Computed values

We ran PET-OMat-S (machine-learned potential) on SnMgNa2Cl6 (R3, rhombohedral) and found that its cell volume (hexagonal axes) is 781.9 Å³, its number of atoms in the cell is 30 and its volume per atom is 26.06 Å³.